Computed values

HSE06 run on NbVNi₄ (space group Cmmm) finished: average DOS within approximately ±0.4 eV of the Fermi level = 0.358 states/eV per atom, largest normal-mode wavenumber at the simulation cell's Brillouin-zone center = 285.0 cm-1